Simulation summary

Task: estimate the DFT (r2SCAN) result for C1 Ca1 Sb1 Y2 (space group P4/mmm).
Answer: L* value 61, color coordinate a* 3, CIELAB b* (+ yellow, − blue) -4 and CIELAB chroma C* 5

Task: estimate the DFT (r2SCAN) result for Ga2 Pt1 Ti1 (space group P4/mmm).
Answer: L* value 77, color coordinate a* -1, CIELAB b* (+ yellow, − blue) 6 and CIELAB chroma C* 6